Calculated properties

At the DFT-HSE06 level, orthorhombic BaCu2Te2 [Pnma] shows a theoretical VBM–CBM gap of 1.23 eV.
At the DFT-HSE06 level, RbZnP3O9 [R32] shows a theoretical VBM–CBM gap of 6.92 eV.